{"compound": "VFe2Pt", "space_group": "P4/mmm", "method": "DFT (r2SCAN)", "volume-normalized absorption cross section of a small nanosphere in water (400–700 nm) [μm²/μm³]": 8.7, "volume-normalized absorption cross section of a small nanosphere in water (700–1350 nm) [μm²/μm³]": 3.2}
{"compound": "Pd5Al3", "space_group": "Pbam", "system": "temp. 300 K", "method": "DFT (r2SCAN)", "remark": "metallic, and in good metals electrons carry most of the heat; the lattice part leaves out scattering by electrons, so may be too high", "electronic thermal conductivity LσT at 300 K (Wiedemann–Franz) [W/(m·K)]": 33, "phonon thermal conductivity along the a axis [W/(m·K)]": 3.2, "phonon thermal conductivity along b [W/(m·K)]": 2.6, "κ_lat (c axis) [W/(m·K)]": 3.0}
{"compound": "η-UO3", "method": "DFT (r2SCAN)", "shear modulus [GPa]": 49, "Young's modulus [GPa]": 125}
{"compound": "SrGa2O4", "space_group": "P21/c", "method": "hybrid DFT (HSE06)", "computed minimum direct energy gap [eV]": 4.93, "computed electronic band gap E_g with SOC included [eV]": 4.93, "lab value": "SrGa2O4 (phase not stated): optical gap = 4.7 eV (optical absorption)"}
{"compound": "TiVO4", "space_group": "P2/c", "method": "r2SCAN+U", "band gap pressure coefficient [meV/GPa]": -5.9, "computed band gap volume deformation potential [eV]": 1.40, "computed change in the smallest direct energy gap per unit volumetric strain [eV]": 0.63, "volume dependence of the magnetic moment, ∂ln m/∂ln V": 0.60, "inverse volume compressibility [GPa]": 238}
{"compound": "Mg2ZrTiN4", "space_group": "P2/m", "method": "DFT (r2SCAN)", "shear modulus [GPa]": 150, "Young's modulus [GPa]": 360, "ν": 0.20, "calculated density [g cm⁻³]": 4.75, "inverse volume compressibility [GPa]": 200, "A^U": 0.43}
{"compound": "CaZrGeO5", "space_group": "C2/c", "method": "hybrid DFT (HSE06)", "computed band-gap energy [eV]": 5.67}
{"compound": "Mg3ZnV8O16", "space_group": "C2", "method": "r2SCAN+U", "3d-projected electron count per Zn site in the occupied bands": 9.9, "normalized first moment of the occupied Zn 3d projected density of states about the VBM [eV]": -5.99, "3d-projected electron count per V site in the occupied bands": 3.1, "normalized first moment of the occupied V 3d projected density of states about the VBM [eV]": -2.36, "2p-projected electron count per O site in the occupied bands": 5.1, "normalized first moment of the occupied O 2p projected density of states about the VBM [eV]": -4.41}
{"compound": "VW", "space_group": "P21/m", "method": "DFT (r2SCAN)", "nearest-neighbour bond length d(V–W) [Å]": 2.60}
{"compound": "W3Pb on top of a-Al2O3", "method": "DFT (r2SCAN)", "remark": "a learned potential made the glass", "work function Φ of the detached electrode [eV]": 4.167, "work of separation with slabs frozen at the interface geometry [J/m2]": 0.481}
{"compound": "4H-SiC", "space_group": "P63mc", "system": "Al on Si's site next to N on C's site", "method": "hybrid DFT (HSE06)", "remark": "shallow levels aren't counted", "only thermodynamically stable charge state [e]": 0}
{"compound": "InGaAs2", "space_group": "Pmm2", "method": "PET-MAD-S 1.6 (machine-learned potential)", "ΔH_f [eV per atom]": 0.05}
{"compound": "ordered BeTe0.6Se0.4", "space_group": "C2", "system": "gap: HSE06, wavelength: 292, thickness: 500", "method": "r2SCAN with independent particles and HSE06's gap, where absorption reaches 1 per μm", "remark": "by direct transitions alone, 1.20 eV above the indirect gap", "E(α = 1 μm⁻¹) [eV]": 4.04}
{"compound": "K3NiNp2O9", "space_group": "P3m1", "method": "r2SCAN+U", "volume per atom [Å3/atom]": 14.1}
{"compound": "BaNiC2", "space_group": "Amm2", "system": "hole transport", "method": "HSE06 with spin–orbit coupling", "Seebeck coefficient α for a doping density of 1e+18/cm³ at 900 K [μV K⁻¹]": 144, "Seebeck coefficient α for a doping density of 1e+19/cm³ at 900 K [μV K⁻¹]": 432, "Seebeck coefficient α for a doping density of 1e+20/cm³ at 900 K [μV K⁻¹]": 291, "Seebeck coefficient α for a doping density of 1e+21/cm³ at 900 K [μV K⁻¹]": 137}
{"compound": "In2GaAlP4", "space_group": "P3m1", "method": "PET-MAD-S 1.6 (machine-learned potential)", "remark": "without LO-TO splitting", "highest-frequency Γ mode without LO–TO splitting [cm^-1]": 438}
{"compound": "HgSiF6", "space_group": "R-3", "method": "AM05", "lowest ω_opt(Γ) (< 0 if imaginary) [cm^-1]": 103.9}
{"compound": "SiO2(100) [I-42d]/rhombohedral KTbS2(10-14) interface", "method": "r2SCAN+rVV10 with HSE06 band edges", "remark": "4f levels left out", "valence band step from the substrate to the film [eV]": -2.36, "conduction band step from the substrate to the film [eV]": 2.33}
{"compound": "SrAlGe3", "space_group": "I4mm", "method": "DFT (r2SCAN)", "stiffness matrix element C11 [GPa]": 96.6, "stiffness matrix element C12 [GPa]": 71.6, "stiffness matrix element C13 [GPa]": 23.8, "stiffness matrix element C33 [GPa]": 133, "stiffness matrix element C44 [GPa]": 31.0, "stiffness matrix element C66 [GPa]": 7.0}
{"compound": "La4Cu3Si", "space_group": "Pmm2", "method": "DFT (r2SCAN)", "density of states at the Fermi level [per eV per atom]": 0.84}
{"compound": "PdHf3O8", "space_group": "Pnc2", "method": "DFT (r2SCAN)", "ΔH_f [eV per atom]": -2.91}
{"compound": "HfS3", "space_group": "Cmcm", "system": "(130) surface plane, terminated by S over S and HfS", "method": "r2SCAN+rVV10", "out-of-plane displacement of outer sulfur atoms (positive away from the slab centre) [Å]": 0.03}
{"compound": "Sr2Pd3In5", "space_group": "Cmc21", "method": "DFT (r2SCAN)", "density of states at the Fermi level [per eV per atom]": 0.48}
{"compound": "SrAlF5", "space_group": "P21/c", "system": "Si_{Al}, at (0.3, 0.21, 0.66) on a 4e lattice site", "method": "r2SCAN with HSE06 band edges", "(-1/+1) CTL above the VBM [eV]": 7.74, "(-1/+1) CTL below the CBM [eV]": 2.08}